Simulation summary

SiBCP in P3m1, no. 156 by hybrid DFT (HSE06) → computed Eg^dir 3.44 eV, crystal density 3.05 g/cm³, energy relative to competing phases 132 meV/atom
C10H11Cl2N3Pd in P-1, no. 2 by r2SCAN+rVV10 → conduction-band effective mass at 17° from [101] 6.0 m_0, me* at 9° from the (010) plane normal 19 m_0, electron effective mass at 21° from the a axis 33 m_0
Cs2ZrI5Br in I4mm by r2SCAN+rVV10 → barycentre of the filled part of the Br 4p band referenced to the valence band edge Ev -2.26 eV
δ-Ni2Al3(10-10) surface in P-3m1, no. 164, Al termination above NiAl and, on the other side, NiAl termination above NiAl by DFT (r2SCAN) → γ_avg 1.98 J/m², mean surface stress (fxx + fyy)/2 (tension positive) 1.0 N/m
Mg6Ag5Au in Cmmm, no. 65 by DFT (r2SCAN) → G 32.6 GPa, Young's modulus 85.2 GPa, Poisson's ratio 0.31, crystal density 6.81 g/cm³, bulk modulus of elasticity 73.7 GPa, elastic anisotropy index Aᵁ 2.5
Rb4PbO3 in Pbca, no. 61 by DFT (r2SCAN) → conduction-band effective mass along a 0.71 m_0, electron effective mass along the c axis 1.1 m_0, electron effective mass along b 1.1 m_0
Rb3Cm(PO4)2 in P-3m1, no. 164 by DFT (r2SCAN) → mean atoms-in-molecules (AIM) basin volume for Rb 25.5 Å^3, average Bader volume of Cm 17.4 Å^3, mean atoms-in-molecules (AIM) basin volume for P 2.8 Å^3, mean atoms-in-molecules (AIM) basin volume for O 17.1 Å^3
Na3Eu2BiS6 in C2/m, no. 12 by DFT (PBEsol) → formation energy from the elements -1.35 eV atom⁻¹
Rb2CuCr4O14·2H2O in P-1, no. 2 by DFT (r2SCAN) → K/μ 2.10, P-wave velocity VP 3.14 km s⁻¹, transverse wave speed cT 1.70 km s⁻¹, average elastic wave velocity vm 1.89 km s⁻¹, θD 233 K, minimum lattice thermal conductivity κ_min 0.62 W/(m·K)
ordered Ag2Se0.5S0.5(10-2) surface in P2_1, no. 4 by r2SCAN+rVV10 → surface energy 0.60 J/m²
P-3m1 MgAl2C2(10-11)/Pnma LaBO3(100), coincidence cell 2 by r2SCAN+rVV10 → work of separation W_sep 1.39 J/m², shortest distance across the interface 1.73 Å, interfacial dipole 0.419 eV
Mg3Pd12Pt in P4/mmm, no. 123 by DFT (r2SCAN) → density of states at the Fermi level 1.18 per eV per atom
VCuAl in I4mm, neutral V vacancy, 27-atom cell, from the pure elements by DFT-LDA (remark: doubtful: it includes the strain energy of another functional's geometry) → energy of formation 1.99 eV
Sr3Ca2Ag in P-1, no. 2 by DFT (r2SCAN) → formation energy from the elements -0.07 eV atom⁻¹
ordered GaSe0.5S0.5, Sb at the Se position (Sb_{Se}) in a sheet, sublattice concentration 1/8 by HISS → computed largest eigenvalue gap in the neighborhood of the Fermi level 1.831 eV, computed HOMO-LUMO energy gap ΔEHL 1.162 eV, total magnetic moment per cell 1 Bohr magnetons, maximum local spin moment 0.287 Bohr magnetons
TiRuRhPt in Pmmm, no. 47 by DFT (r2SCAN) → G 149 GPa, Young's modulus 376 GPa, Poisson's ratio 0.26, crystal density 13 g/cm³, bulk modulus of elasticity 265 GPa, elastic anisotropy index Aᵁ 0.61
NaSc2ZrO2N2 in R-3m, no. 166, wavelength: 633, thickness: 10 by PBEsol, from the optical spectrum → intraband plasma frequency 3.67 eV
CsCN7 in P212121 by DFT (r2SCAN) → hole effective mass along [100] 3.1 m_0
Pb3ZnSTe3 in R3m, no. 160 by hybrid DFT (HSE06) → elastic modulus C13 19.73 GPa, elastic modulus C33 56.55 GPa, elastic modulus C44 0.59 GPa, Poisson's ratio (Hill) 0.431
Cu2BeSiSe4 in I-42m, F on Se's site by r2SCAN with HSE06 band edges → charge-state transition level (1+/1-) referenced to the VBM 0.49 eV, charge-state transition level (1+/1-) under the CBM 1.21 eV
Zn6Al in P4/nbm, no. 125 by DFT (r2SCAN) → PDOS(EF) of zinc 3d orbitals per eV per atom of Zn 0.006, PDOS(EF) of aluminum 3p orbitals per eV per atom of Al 0.34
Bi2NiTiO6 in P2_1/c, no. 14 by r2SCAN+U → energy above the hull (EAH) 37 meV/atom, crystal density 8.59 g/cm³, formation energy per atom including spin-orbit coupling -1.809 eV atom⁻¹
half-Heusler ZrPdGe by DFT (PBEsol) → conduction-band effective mass 0.68 m_0
MgZr3 in I4/mmm, no. 139, biaxially strained by -1.5% in the (001) plane by EAM (force field) → wavenumber of the lowest-lying optical phonon at the Brillouin zone centre (negative if imaginary) 129.7 cm^-1